r2SCAN with HSE06 band edges run on film of Ti2Ga3 on Ga2AsSb(110) (remark: this method failed its lab check) finished: ΦBn = 0.04 eV, ΦBp = 0.37 eV
r2SCAN run on Ge2RuZr2 [C2/m] finished: real part of the relative permittivity at 633 nm = 7.6, imaginary part of the relative permittivity at 633 nm = 22
DD-r2SCANH with spin-orbit coupling run on Be2GeN4Si [Pc] finished: computed energy band gap = 6.95 eV
r2SCAN run on AgGeLiO3 [P212121] (remark: doubtful: the cell and its end members may not have kept one structure) finished: ΔE_mix vs. P212121 Ag2GeO3 and P212121 Li2GeO3 = -10.86 meV per atom
r2SCAN run on Ge3V12W [Pmmm] finished: first-neighbor distance r(V–V) = 2.32 Å, V–Ge nearest-neighbor distance = 2.64 Å, V–W nearest-neighbor distance = 2.65 Å
r2SCAN run on Th2Tl [I4/mcm] finished: SC gap = 0.038 meV, London penetration depth λL = 70 nm, coherence length = 1700 nm, phonon-enhanced Sommerfeld coefficient = 7.7 mJ/(K² mol of formula units), N_↑(EF) + N_↓(EF) = 0.75 per eV per atom, unscreened plasma frequency = 3.4 eV
r2SCAN+rVV10 run on Cd2FeI6 [P-31m] finished: interlayer sliding barrier = 1.13 meV/Å^2, interlayer slip barrier (harder-to-shear interface if there are two) = 1.13 meV/Å^2
r2SCAN run on Hf6Zr7AsN12 [P-6m2] finished: magnetic moment = 0.00 μB/atom